DFT results

| formula | space group | method | calculated non-polar reference's band gap [eV] |
|---|---|---|---|
| GaH8LiN4 | P21, No. 4 | r²SCAN+rVV10 | 3.58 |